In$_{2}$ZnF$_{4}$ (I4/mmm, No. 139); r²SCAN; volume of the conventional unit cell: 234.8 Å³; number of atoms in the cell: 14; volume per atom: 16.77 Å³
MnSbO4 (I41md); r²SCAN+U; volume of the conventional unit cell: 263.0 Å³; number of formula units Z: 4; volume per atom: 10.96 Å³
MgS2O6 (R-3); r²SCAN; volume of the conventional unit cell (hexagonal axes, 27 atoms): 353.4 Å³; volume per atom: 13.09 Å³
LuCu2Si2 (I4/mmm); r²SCAN; volume of the conventional unit cell (Z = 2): 150.3 Å³; volume per atom: 15.03 Å³
Ge2Te3 (P-31m); r²SCAN+rVV10; volume of the conventional unit cell: 336.0 Å³; number of formula units Z: 2; volume per atom: 33.60 Å³
CdSc$_{2}$HfO$_{6}$ (P-6m2, No. 187); r²SCAN; volume of the conventional unit cell (Z = 1): 133.3 Å³
ordered CsCuCdSe$_{0.5}$S$_{1.5}$ (Cm, No. 8); PBEsol; volume of the conventional unit cell: 533.0 Å³; number of atoms in the cell: 20
MoZnInF$_{6}$ (P312, No. 149); LDA; volume of the conventional unit cell: 140.7 Å³; number of atoms in the cell: 9
matlockite-type SrFBr (P4/nmm, No. 129); PBE; volume of the conventional unit cell: 136.0 Å³; number of atoms in the cell: 6
Sr$_{2}$Ga$_{2}$GeO$_{7}$ (P2$_{1}$, No. 4); r²SCAN; volume of the conventional unit cell (24 atoms): 349.7 Å³; volume per atom: 14.57 Å³
ZrNbMo$_{2}$Ge$_{2}$ (P4mm, No. 99); HSE06; volume of the conventional unit cell: 100.4 Å³; number of formula units Z: 1
KTaMoO6 (Cmm2); r²SCAN; volume of the conventional unit cell: 484.2 Å³; number of formula units Z: 4; volume per atom: 13.45 Å³
LaIr$_{2}$GaSi (I4mm, No. 107); AM05; volume of the conventional unit cell: 177.6 Å³; number of atoms in the cell: 10; volume per atom: 17.76 Å³
BiCoMnO$_{5}$ (Pbam, No. 55); r²SCAN+U; volume of the conventional unit cell (32 atoms): 364.2 Å³; volume per atom: 11.38 Å³
CsTl$_{2}$NbTe$_{4}$ (I-42m, No. 121); SevenNet-l3i5 (machine-learned potential); volume of the conventional unit cell: 688.9 Å³; number of formula units Z: 2
pyrite-type MgTe$_{2}$; HSE06; volume of the conventional unit cell (12 atoms): 351.4 Å³; volume per atom: 29.28 Å³
MgV$_{4}$GaC$_{2}$ (P-6m2, No. 187); r²SCAN; volume of the conventional unit cell: 99.90 Å³; number of atoms in the cell: 8
CsScS$_{2}$ (C2/c, No. 15); r²SCAN; volume of the conventional unit cell (16 atoms): 578.6 Å³
Cs$_{2}$RbVO$_{4}$ (P2$_{1}$/m, No. 11); r²SCAN; volume of the conventional unit cell: 365.4 Å³; number of formula units Z: 2
Cs$_{2}$Au$_{2}$CdBi$_{2}$ (Ibam, No. 72); r²SCAN; volume of the conventional unit cell: 1181 Å³; number of atoms in the cell: 28; volume per atom: 42.18 Å³
cubic AlSb; rVV10; volume of the conventional unit cell (8 atoms): 244.2 Å³
AuHgAs (Imma, No. 74); r²SCAN+rVV10; volume of the conventional unit cell: 269.4 Å³; number of atoms in the cell: 12; volume per atom: 22.45 Å³
AgVO$_{3}$ (Fd-3m, No. 227); PBE; volume of the conventional unit cell (80 atoms): 991.1 Å³
Co$_{2}$TiS$_{4}$ (P-3m1, No. 164); r²SCAN; volume of the conventional unit cell: 129.8 Å³; number of formula units Z: 1
WPd5Te (P4/mmm); MACE-MPA-0 (machine-learned potential); volume of the conventional unit cell (Z = 1): 121.4 Å³; volume per atom: 17.34 Å³
Ba2Eu3Ge7 (P-62m); PBE+U; volume of the conventional unit cell: 341.8 Å³; number of atoms in the cell: 12
ordered Cd$_{0.4}$Zn$_{0.6}$S$_{0.8}$Se$_{0.2}$ (I-4m2, No. 119); PBEsol; volume of the conventional unit cell: 439.6 Å³; number of atoms in the cell: 20
Sc$_{4}$RhAg$_{3}$ (P4/mmm, No. 123); PBEsol; volume of the conventional unit cell: 148.3 Å³; number of formula units Z: 1; volume per atom: 18.54 Å³
Ga$_{6}$PNAs$_{3}$Sb (Pm, No. 6); AM05; volume of the conventional unit cell: 255.4 Å³; number of formula units Z: 1
AgAuIn (I4mm); r²SCAN; volume of the conventional unit cell: 115.6 Å³; number of atoms in the cell: 6
Pb6Se5Te (P-6m2); PBEsol; volume of the conventional unit cell: 431.5 Å³; number of atoms in the cell: 12
URu2Si2 (I4/mmm); BLYP; volume of the conventional unit cell: 173.8 Å³; number of formula units Z: 2